| Formula | Symmetry | Functional | Remark | Mixing enthalpy with respect to C2/m K4SiCN4 and C2/m Na4SiCN4 [meV atom⁻¹] |
|---|---|---|---|---|
| K3NaSiCN4 | Cm | PBEsol+D3(BJ) | doubtful: it includes the strain energy of another functional's geometry | 20.95 |